First-principles data

Fe3V(PO4)4 [Pm] by HSE06 => computed bandgap 2.38 eV
Cu4RuAl5 [P4/mmm] by PBEsol => ΔH_f -0.32 eV atom⁻¹
AuBiCu4 [F-43m] by r2SCAN => DOS at the Fermi level (SOC included) 0.24 per eV per atom
Cu2CdSnTeS3 [I-42m], random alloy by HSE06 => computed bandgap 0.89 eV
Sb5Sr3 [P-1] by r2SCAN+rVV10 => worst-axis resistivity scaling figure of merit ρ_0 × λ 114 ×10⁻¹⁶ Ω m²
O12Ra4ReScW [R3m] by r2SCAN => number of 2p electrons per oxygen atom in filled states 5.0, VBM-referenced center of mass of the occupied O 2p partial DOS -1.99 eV
Ga2Ni3Tb [P6/mmm] by r2SCAN => modulus of rigidity 65.0 GPa, Young's modulus (Y) 169 GPa, negative ratio of transverse to axial strain 0.30, calculated density 8.95 g/cm3, B 139 GPa, elastic anisotropy index Aᵁ 0.03
AuIr3Sn4Sr2 [P-4m2] by r2SCAN => optical absorption per unit volume of a small spherical particle in water between 400 and 700 nm 28 μm²/μm³, optical absorption per unit volume of a small spherical particle in water between 700 and 1350 nm 5.6 μm²/μm³
Cu3Au-type Ir3Ti, -1% biaxial strain in the (001) plane by SevenNet-0 (machine-learned potential) => lowest zone-center optical phonon frequency (negative if imaginary) 74.25 cm⁻¹
BaSr3Mg2As4 [Cm], +1.5% uniaxial strain along [001] by PBEsol => lowest zone-center optical phonon frequency (negative if imaginary) 65.99 cm⁻¹
MgCd2ZnTe4 [I-4], Mn on Mg's site, in the growth that favours it most by r2SCAN+rVV10 with HSE06 band edges => E_form at the VBM (q = -1) 2.72 eV
FePSe4 [C2/m] by vdW-DF-C09 => magnetic moment per atom 0.17 μB/atom